First-principles data

Formula, Symmetry, Case, Method, Remark, Enthalpy of solution of the dopant [eV], Enthalpy of solution of the dopant at saturation [eV], Solute misfit volume ΔV [Å³], Binding energy E_bind between a dopant atom and a vacancy [eV]
Zr15GaSi16, "C2, No. 5", Ga in dilute solid solution, r²SCAN, with the Ga on Si, -1.00, -0.15, 2.8, -0.26